Calculated properties

At the r2SCAN+rVV10 level, AgBiGeTe3 (Imm2, #44) shows a Re εr at 633 nm wavelength of -19 and a dielectric loss factor ε″ at 633 nm wavelength of 54.